DFT results

| Formula | Space group | Functional | Result |
|---|---|---|---|
| Li4RuH6 | R-3c | DFT-r2SCAN | bulk modulus B 29 GPa |
| Fe17Ti7O32 | #1 | r2SCAN+U | crystallographic density Dx 4.81 g/cm3; signed distance to the hull of all other phases (positive above) 14 meV/atom |
| Rb3NaBe2F8 | #164 | DFT-r2SCAN | mh* (ab plane) 26 m0; hole mass parallel to the c-axis 8.3 m0 |
| FePt3 | #65 | DFT-r2SCAN | Fe-projected spin moment magnitude from a calculation with spin-orbit coupling 3.43 Bohr magnetons; Pt-projected spin moment magnitude from a calculation with spin-orbit coupling 0.36 Bohr magnetons; total spin magnetic moment with spin-orbit coupling 4.36 μB per formula unit |